{"compound": "LaHCl2", "space_group": "P6_3/mmc", "method": "HSE06", "calculated band gap [eV]": 5.7}
{"compound": "HoZn3", "space_group": "Pnma", "method": "r2SCAN", "bulk modulus [GPa]": 84}
{"compound": "C12H8O4S4", "space_group": "C222_1", "system": "+1.2% biaxial strain in the (001) plane", "method": "SevenNet-l3i5+D3(BJ) (machine-learned potential)", "energy relative to the unstrained cell [meV/atom]": 0.475, "mean in-plane stress, positive in tension [GPa]": 0.538}
{"compound": "V4Pd", "space_group": "I4/mmm", "method": "OFR2", "volume [Å³ per atom]": 13}
{"compound": "CaLa2Cu3", "space_group": "P4/mmm", "method": "r2SCAN", "width of hyperbolic range [eV]": 0.00, "mean interband ε2 from 800 to 2500 nm": 30}
{"compound": "Ni(SCN)2 (nickel thiocyanate)", "space_group": "C2/m", "method": "r²SCAN+rVV10 and HSE06", "highest polar longitudinal frequency [cm-1]": 2214}
{"compound": "Pt8Al21", "space_group": "I4_1/a", "system": "Pt(4f) photoemission peak, reference: platinum, in space group 225", "method": "r2SCAN", "binding energy from the Fermi level [eV]": 73.11, "binding energy shift [eV]": 2.04, "initial state part of the shift [eV]": 1.22, "screening part of the shift [eV]": 0.82}
{"compound": "Fm-3m Ni(100) on Cmc21 K2S3(010)", "method": "r²SCAN+rVV10", "remark": "this method failed a lab check: work of separation", "work of separation [J/m²]": 2.71}
{"compound": "Ga7Te10(01-12) on a ZnTe(110) substrate", "method": "r²SCAN+rVV10 with HSE06 band edges", "valence offset (film less substrate) [eV]": 0.242, "conduction offset (film less substrate) [eV]": -0.305}
{"compound": "Rb2LiCrI6", "space_group": "C2/m", "method": "HSE06", "calculated least direct gap [eV]": 2.12, "calculated band gap with spin-orbit coupling [eV]": 1.88}
{"compound": "BaYCuCoO5", "space_group": "P4/nmm", "method": "r²SCAN+U", "electron effective mass [electron masses]": 0.99}
{"compound": "a-Hf12.5Al25O62.5", "system": "point defect Ca_{Al}", "method": "HSE06", "remark": "this method missed its lab check; a learned potential made the glass", "standard deviation over sites of the vertical level above valence band (charge 0 to -1) [eV]": 0.32}
{"compound": "PtZnIn4", "space_group": "P4/mmm", "method": "r2SCAN", "elastic constant (C11) [GPa]": 114, "elastic constant (C12) [GPa]": 55.7, "elastic constant (C13) [GPa]": 53.3, "elastic constant (C33) [GPa]": 98.4, "elastic constant (C44) [GPa]": 35.3, "elastic constant (C66) [GPa]": 26.6}
{"compound": "AgCu8Se6", "space_group": "R-3", "method": "r2SCAN", "colour CIELAB (L*)": 56, "colour CIELAB (a*)": -1, "colour CIELAB (b*)": -8, "colour CIELAB (C*)": 9}
{"compound": "ordered CeAs0.25P0.75", "space_group": "Pmmm", "method": "r²SCAN+rVV10", "formation energy [eV per atom]": -1.7}
{"compound": "La2RuIrGe4", "space_group": "Amm2", "method": "r2SCAN", "elastic constant (C11) [GPa]": 160, "elastic constant (C12) [GPa]": 72.7, "elastic constant (C13) [GPa]": 94.3, "elastic constant (C22) [GPa]": 153, "elastic constant (C23) [GPa]": 77.7, "elastic constant (C33) [GPa]": 196}
{"compound": "Pb3MoO6", "space_group": "C2/m", "method": "EV93", "electron effective mass [electron masses]": 0.77}
{"compound": "β-gallium oxide", "space_group": "C2/m", "system": "Ti_{Ga}–Cl_{O} complex", "method": "HSE06", "net spin moment (charge +2) [μB]": 0, "net spin moment (charge +1) [μB]": 1}
{"compound": "Te2Se", "space_group": "P6_3mc", "method": "a photodiode's simulation (drift-diffusion, with HSE06's gap and carriers and r²SCAN+rVV10's spectrum)", "photodiode bandwidth [GHz]": 6.38, "bandwidth-efficiency product [GHz]": 6.38, "saturation current density [A/cm²]": 2137.8, "quantum efficiency at 850 nm [%]": 100}
{"compound": "NbSe3(001)/TiN(100) interface", "method": "r²SCAN+rVV10", "work of separation [J/m²]": 1.00, "shortest distance across [Å]": 2.63, "contact potential [eV]": 2.46}
{"compound": "SrCaMo2O8", "space_group": "P-1", "system": "2 + 2 superlattice", "method": "PBEsol", "volume [Å³ per atom]": 14}
{"compound": "ZnTi4N3", "space_group": "P6_3/mmc", "system": "point defect V_{N}×", "method": "r2SCAN", "change of the net moment by a vacancy [μB]": 0.00}
{"compound": "baddeleyite (zirconia)", "system": "Mg_{Zr}–Mg_{Zr} complex", "method": "HSE06", "remark": "the host may rearrange around Mg_Zr–Mg_Zr(0)", "binding energy (positive if they attract) (Mg_Zr(0) + Mg_Zr(0) → Mg_Zr–Mg_Zr(0)) [eV]": 1.15}
{"compound": "Na2ScCrS4", "space_group": "P2/m", "method": "r2SCAN", "energy above hull [meV/atom]": 24, "cohesive energy [eV/atom]": 4.31, "density [g/cm³]": 2.97}
{"compound": "Sn2HgBi2", "space_group": "P-1", "system": "(001) surface, 5.7 Å film", "method": "HSE12", "work function [eV]": 4.3}
{"compound": "MoRh2Pt4", "space_group": "C2/m", "method": "r2SCAN", "interband ε2 (3 eV)": 18, "interband ε2 (5 eV)": 6.0}
{"compound": "Cu2AgZn", "space_group": "P4mm", "method": "PET-MAD-S 1.6 (machine-learned potential)", "bulk modulus [GPa]": 109}
{"compound": "InAl2GaAsSb3", "space_group": "Pm", "method": "r²SCAN+D3(BJ)", "volume [Å³ per atom]": 28}
{"compound": "Rb2Ce3S6", "space_group": "C2/m", "method": "r²SCAN+rVV10", "field gradient Vzz (Rb) [×10²¹ V/m²]": -4.56, "field gradient's asymmetry (Rb)": 0.01, "quadrupole coupling size (Rb) [MHz]": 14.7, "highest NQR line (Rb) [MHz]": 7.36}
{"compound": "GdCo3B2", "space_group": "P6/mmm", "method": "HISS", "density of states within about 0.4 eV of the Fermi level [states/eV per atom]": 0.152, "spin polarisation near the Fermi level [%]": 11.28, "largest spin moment on one atom [μB]": 7.145}
{"compound": "ottemannite tin sesquisulfide", "system": "point defect F_{S}, site 4c at 0.28 0.25 0.71", "method": "r²SCAN+rVV10 with HSE06 band edges", "transition level above valence band (+1/-1) [eV]": 0.84, "transition level below conduction band (+1/-1) [eV]": 0.41}
{"compound": "wurtzite ZnO", "space_group": "P63mc", "system": "F on O's site next to a vacancy of Zn", "method": "HSE06", "binding energy (positive if they attract) (Fermi level at the valence band's top) [eV]": 0.61, "binding energy (positive if they attract) (Fermi level at mid-gap) [eV]": 1.66, "binding energy (positive if they attract) (Fermi level at the conduction band's bottom) [eV]": 1.66, "binding energy (positive if they attract) (between neutral defects) [eV]": 3.11}